Simulation summary

| Crystal | Symmetry | Functional | ρ(300 K) [micro-ohm cm] |
|---|---|---|---|
| Mg2ZrAu4Ge | P4/mmm | r²SCAN | 42 |
| Sc₆As₅S | C2/m | r²SCAN | 16 |
| Cu₃Ge | Pm3̄m | PBEsol | 6 |
| VH | Cccm | PBEsol | 12 |